NaZnPO₄ in P2₁/c, Mn(Zn) by r2SCAN with HSE06 band edges => (1+/2+) thermodynamic transition level above the valence band edge 0.20 eV, (1+/2+) thermodynamic transition level below the conduction band edge 5.67 eV, (0/1+) thermodynamic transition level above the valence band edge 1.69 eV, (0/1+) thermodynamic transition level below the conduction band edge 4.18 eV
CsInH in R-3m by r2SCAN+rVV10 => 5p orbital population per Cs atom (occupied states) 5.9, EF-referenced center of mass of the occupied Cs 5p partial DOS -10.26 eV, 5s orbital population per In atom (occupied states) 1.2, EF-referenced center of mass of the occupied In 5s partial DOS -5.38 eV, 5p orbital population per In atom (occupied states) 2.2, EF-referenced center of mass of the occupied In 5p partial DOS -2.30 eV